Crystal & Theory & Remark & Result \\
\hline
strontium oxide (100) contacted by magnesium diboride (0001) & r2SCAN+rVV10 with HSE06 band edges & this method failed a lab check: a barrier's change between two metals on one substrate & electron barrier 2.50 eV; hole barrier 2.27 eV \\
YZn$_{12}$–germanium(111) interface & r2SCAN with HSE06 band edges & this method failed its lab check & electron barrier 0.41 eV; hole barrier 0.24 eV \\
antimony–cadmium selenide (0001) interface & r2SCAN with HSE06 band edges & this method failed a lab check: a barrier's change between two contacts on one III–V crystal; this method failed a lab check: a barrier's change between two nitrides or other such compounds on Si or Ge & electron barrier -0.57 eV; hole barrier 1.98 eV \\
interface between hafnium(0001) and lithium niobate (11−20) & r2SCAN+rVV10 with HSE06 band edges & the interface didn't stay intact & electron barrier 0.78 eV \\
tellurium(10-10) contacted by titanium nitride (100) & r2SCAN+rVV10 with HSE06 band edges & this method failed a lab check: a barrier's change between two metals on one substrate & electron barrier 0.234 eV; hole barrier 0.178 eV \\
nickel–aluminum nitride (000-1) interface & r2SCAN with HSE06 band edges & this method failed its lab check & electron barrier 3.25 eV; hole barrier 2.35 eV \\
interface between cobalt(0001) and tin dioxide (101) & r2SCAN+rVV10 with HSE06 band edges & - & electron barrier -0.05 eV \\
NbGe2 on diamond(001) & r2SCAN with HSE06 band edges & this method failed its lab check & electron barrier 4.17 eV; hole barrier 1.12 eV \\
iridium monosilicide–beryllium telluride (001) interface & r2SCAN with HSE06 band edges & this method failed a lab check: a barrier's change between two contacts on one III–V crystal; this method failed a lab check: a barrier's change between two nitrides or other such compounds on Si or Ge & electron barrier 2.01 eV; hole barrier 0.40 eV \\
interface between iron(110) and polar orthorhombic hafnia-type hafnium oxide (100) & r2SCAN+rVV10 with HSE06 band edges & - & electron barrier 1.89 eV \\
rubidium chloride (100) contacted by NbAu$_2$(10-10) & r2SCAN+rVV10 with HSE06 band edges & this method failed a lab check: a barrier's change between two metals on one substrate & electron barrier 0.60 eV; hole barrier 5.69 eV \\
ErH2 on Si(110) & r2SCAN with HSE06 band edges & this method failed its lab check; 4f levels left out & electron barrier 0.24 eV; hole barrier 0.88 eV \\
I-4 Ti3Ge(110) on P63mc CdSe(11-20) & r2SCAN+rVV10 with HSE06 band edges & this method failed a lab check: a barrier's change between two metals on one substrate & electron barrier -0.23 eV; hole barrier 1.69 eV \\
boron arsenide (110) contacted by SmRh(110) & r2SCAN+rVV10 with HSE06 band edges & this method failed a lab check: a barrier's change between two metals on one substrate; 4f levels left out & electron barrier 0.93 eV; hole barrier 0.82 eV \\
hafnium dihydride–c-BN(001) interface & r2SCAN with HSE06 band edges & this method failed its lab check & electron barrier 3.09 eV; hole barrier 2.69 eV \\
interface between titanium(0001) and yttrium orthoaluminate (001) & r2SCAN+rVV10 with HSE06 band edges & - & electron barrier 2.69 eV \\